First-principles data

formula, symmetry, theory, result
Hg3MgLi4, #229, DFT (PBE), unit-cell volume 295.6 Å³; number of formula units Z 2
Pt2BaGe2, #139, r2SCAN meta-GGA, conventional cell volume (10 atoms) 225.5 Å³
Ni3Mn8Hf9, #87, DFT (PBE), unit cell volume 616.8 Å³; number of atoms in the cell 40
AgAl4LaS8, #160, r2SCAN meta-GGA, conventional cell volume (hexagonal axes) 863.0 Å³; number of formula units Z 3
γ-AlTi, -, PET-MAD-S 1.6 (machine-learned potential), conventional cell volume 32.20 Å³; number of formula units Z 1
AlAgS2, #156, DFT (PBEsol), unit cell volume 71.50 Å³; number of formula units Z 1; volume per atom 17.88 Å³
Ta2C, #60, r2SCAN meta-GGA, unit cell volume 165.4 Å³; number of formula units Z 4
WTaC2, #187, r2SCAN meta-GGA, unit cell volume 43.72 Å³; number of atoms in the cell 4
Ce3Na5Te8, #166, r2SCAN+rVV10, unit cell volume (hexagonal axes) 1549 Å³; number of formula units Z 3
Fe2SSe, C222, DFT (PBE), cell volume V 150.9 Å³; number of atoms in the cell 8; volume per atom 18.86 Å³
Rb3CaV2O8, C2/m, r2SCAN meta-GGA, unit cell volume 482.4 Å³; number of atoms in the cell 28; volume per atom 17.23 Å³
Al4AsN3, P-43m, DFT (PBEsol), unit-cell volume 104.2 Å³; number of formula units Z 1
RuSc3C4, #71, DFT (PBEsol), volume of the conventional unit cell 179.7 Å³; number of formula units Z 2
SnZnNa2SeTe3, #8, MACE-MPA-0 (machine-learned potential), unit cell volume (16 atoms) 559.7 Å³
Pt2IrRh, #25, r2SCAN meta-GGA, unit cell volume (4 atoms) 58.44 Å³
MoNbB2, #26, r2SCAN meta-GGA, cell volume V 86.80 Å³; number of atoms in the cell 8